Calculated properties

## B-type Tb2Si2O7 (001) surface, O termination above O, O and Si
r2SCAN results
remark: 4f levels left out
filled surface states above valence top: 0.41 eV
tensile surface stress averaged over directions: -0.1 N/m